{"compound": "Bi2CoFeO6", "space_group": "P2/c", "method": "r2SCAN+U", "conventional cell volume (Z = 2) [Å³]": 281.6, "volume per atom [Å³]": 14.08}